Simulation summary

Calculations on pyrochlore neodymium zirconate with HSEsol yield a conventional cell volume (88 atoms) of 1193 Å³. With DFT (r2SCAN), we obtain for WPt (space group Pmma) a unit-cell volume of 61.24 Å³, a number of formula units Z of 2 and a volume per atom of 15.31 Å³. With PBE+D3(BJ), we obtain for CuBiSe₂ (space group #59) a unit cell volume (Z = 2) of 184.0 Å³. Calculations on CaTi₅O₁₁ (space group #62) with hybrid DFT (HSE06) yield a cell volume V of 801.0 Å³, a number of atoms in the cell of 68 and a volume per atom of 11.78 Å³. Calculations on YBO3 (space group P6322) with DFT (r2SCAN) yield a cell volume V (Z = 2) of 119.6 Å³. With DFT-PBEsol, we obtain for Mg₃SnSe₂Te₂ (space group #47) a unit cell volume of 198.3 Å³, a number of atoms in the cell of 8 and a volume per atom of 24.78 Å³. Calculations on Sc₆S₅ (space group #12) with PET-OMat-S (machine-learned potential) yield a unit-cell volume (Z = 2) of 414.5 Å³. With hybrid DFT (HSE06), we obtain for Ca₂Ni₃CuSnSi (space group #156) a volume of the unit cell (8 atoms) of 149.7 Å³. Calculations on Sc₆N₃S₂O (space group #12) with HSE12s+SOC yield a cell volume V (Z = 2) of 315.8 Å³. Calculations on Pt₂HgGa (space group #123) with DFT (r2SCAN) yield a conventional cell volume of 64.96 Å³ and a number of formula units Z of 1. Calculations on Sc₂SbS₅ (space group #2) with r2SCAN+rVV10 yield a cell volume V of 749.8 Å³ and a number of atoms in the cell of 32. Calculations on Sc4Nb4Sn3Ge (space group I4mm) with hybrid DFT (HSE06) yield a unit cell volume (24 atoms) of 500.2 Å³. Calculations on TaRuP (space group #62) with DFT-PBE yield a cell volume of 170.2 Å³ and a number of formula units Z of 4. With DFT-PBEsol, we obtain for LaYTaNbO₈ (space group #5) a unit cell volume of 307.1 Å³ and a number of atoms in the cell of 24. With GFN1-xTB (tight binding), we obtain for TiMoSe4 (space group P-6m2) (remark: doubtful: it relaxed to a cell whose proportions differ from the given one's by over 8%) a cell volume V (Z = 1) of 119.2 Å³ and a volume per atom of 19.86 Å³. With DFT-PBEsol, we obtain for MgCdCa₂O₄ (space group #160) a volume of the conventional unit cell (hexagonal axes) of 376.3 Å³, a number of atoms in the cell of 24 and a volume per atom of 15.68 Å³. With rev-vdW-DF2, we obtain for Zr₄SnS₁₀ (space group #12) a unit cell volume of 679.2 Å³ and a number of formula units Z of 2. With DFT-PBEsol, we obtain for Ba₄HfTiZr₂O₁₂ (space group #139) a unit cell volume of 560.1 Å³ and a number of formula units Z of 2. Calculations on Hf2W3Tc2Zn (space group P4/mmm) with DFT (r2SCAN) yield a unit cell volume of 131.7 Å³ and a number of atoms in the cell of 8. With hybrid DFT (HSE06), we obtain for Li₂CdGa₂O₅ (space group #21) a cell volume of 473.2 Å³ and a number of atoms in the cell of 40. With MACE-MPA-0 (machine-learned potential), we obtain for SrGaTaSe₅ (space group #15) a conventional cell volume of 879.2 Å³, a number of atoms in the cell of 32 and a volume per atom of 27.47 Å³. Calculations on MgZnO2 (space group C2/m) with MACE-MPA-0 (machine-learned potential) yield a unit cell volume of 238.0 Å³, a number of formula units Z of 6 and a volume per atom of 9.918 Å³. Calculations on Ni3Pt12Cu (space group P4/mmm) with DFT (r2SCAN) yield a cell volume (16 atoms) of 229.0 Å³. With DFT (r2SCAN), we obtain for Nd3GeS2 (space group Immm) a conventional cell volume (Z = 2) of 305.8 Å³. With DFT-PBEsol, we obtain for CsKCd2As2 (space group C2/m) a unit-cell volume of 379.1 Å³ and a number of atoms in the cell of 12. With PET-OMAD-S (machine-learned potential), we obtain for copper aluminum disulfide (CuAlS₂) (space group #5) a cell volume V (Z = 4) of 325.4 Å³ and a volume per atom of 20.34 Å³. With DFT-PBEsol, we obtain for Cu₆MgAl (space group #187) a cell volume of 98.63 Å³ and a number of atoms in the cell of 8. Calculations on Mg₃ScS₄ (space group #139) with DFT (r2SCAN) yield a unit-cell volume (16 atoms) of 284.3 Å³. With SevenNet-0 (machine-learned potential), we obtain for Ti₃Ni₃Al₂ (space group #6) a unit-cell volume (Z = 1) of 108.7 Å³ and a volume per atom of 13.59 Å³. With DFT-PBEsol, we obtain for CrMoCN (space group #156) a conventional cell volume of 72.16 Å³ and a number of atoms in the cell of 8. Calculations on TaNiB (space group #63) with SG4 yield a unit cell volume of 130.8 Å³ and a number of atoms in the cell of 12. Calculations on Ga₄AlN₅ (space group #119) with optB88-vdW yield a conventional cell volume of 232.3 Å³ and a number of formula units Z of 2.